## KNiPuS₃ (space group Cmcm)
HSE06 results
calculated E_gap: 0.00 eV

## Hf₂TiN (space group Immm), (010) facet, 10.2 Å film
r²SCAN results
calculated E_gap: 0.00 eV

## Cs₂Mn₃Br₈ (space group C2/m)
HSE06 results
calculated E_gap: 4.34 eV

## SrMgV(PO₄)₂ (space group P1̄)
HSE06 results
calculated E_gap: 3.77 eV

## Rb₂CeAs₂O₆ (space group P3̄m1)
HSE06 results
calculated E_gap: 2.86 eV

## La₄Be₅B₁₁O₂₇F (space group P1)
HSE06 with spin-orbit coupling results
calculated E_gap: 7.26 eV

## AgCdAlTe₃ (space group Cm)
HSE06 results
calculated E_gap: 1.33 eV

## BeInAlTeSe₃ (space group P1)
TASK results
calculated E_gap: 2.31 eV

## Rb₃Ag₂CrBr₉ (space group P3̄m1)
r2SCAN+U+rVV10 results
calculated E_gap: 0.00 eV

## VSn3S8 (space group P3m1)
r2SCAN+D3(BJ) results
calculated E_gap: 0.00 eV

## Mn6Fe3Co2Ni (space group Cm), +1.5% biaxial strain in the (001) plane, other dimensions held
HSEsol results
calculated E_gap: 0.00 eV

## CrPt₂In (space group P4/mmm), -1.2% biaxial strain in the (001) plane
r²SCAN results
calculated E_gap: 0.00 eV

## Nd2Au2Zn15 (space group R-3m)
r²SCAN results
remark: 4f levels left out
calculated E_gap: 0.00 eV

## Li₂GeCl₄ (space group I4/mmm), on the lattice of Li2GeBr4
BEEF-vdW results
calculated E_gap: 2.38 eV

## As₇P (space group P1)
HSE06+D3(BJ) results
calculated E_gap: 0.32 eV

## PdAuCu3 (space group C2/c), (001) surface, 6.5 Å film
r²SCAN results
calculated E_gap: 0.00 eV

## Nb₂Fe₃Sn₂ (space group R3m), on the lattice of Nb2Ru3Sn2
r²SCAN results
calculated E_gap: 0.69 eV

## Rb3KZn2Pb2 (space group Pm), on the lattice of Rb3KCd2Pb2
PBEsol results
calculated E_gap: 0.00 eV

## K2CoO2 (space group P21/c)
HSE06 results
calculated E_gap: 3.65 eV

## SrV₁₃O₁₈ (space group P1)
HSE06 results
calculated E_gap: 1.52 eV

## NbPt₂ (space group Immm)
HISS results
calculated E_gap: 0.00 eV

## Mo6SnGe (space group P4/mmm)
HSE06 results
calculated E_gap: 0.00 eV

## molybdenum diselenide (space group P6̄m2)
HSE06 results
calculated E_gap: 1.49 eV
measured: MoSe2 (layer-type, P63/mmc): band gap 1.1 eV

## Sn2Ge2S3Se (space group Cm), +1% biaxial strain in the (001) plane
BLYP results
calculated E_gap: 0.15 eV

## ZnMn(CO₃)₂ (space group R3̄)
HSE06 results
calculated E_gap: 5.16 eV

## C₅H₈F₄N₂O (space group C2/c)
HSE06 results
calculated E_gap: 6.41 eV

## TiW (space group Fd3̄m)
r²SCAN results
calculated E_gap: 0.00 eV

## CaBiAlO4 (space group Cmcm)
HSE06 results
calculated E_gap: 2.89 eV

## Ag₂NiCr₃Se₈ (space group R3̄m)
HSE06 results
calculated E_gap: 0.00 eV

## Ca₂ScBiSn₂O₉ (space group Cmmm)
HSE06 results
calculated E_gap: 3.40 eV

## K₃Y₃USe₈ (space group R3̄m)
HSE06 results
calculated E_gap: 2.55 eV

## GaAlSb₂ (space group I4̄2d)
r2SCAN+rVV10 results
calculated E_gap: 1.11 eV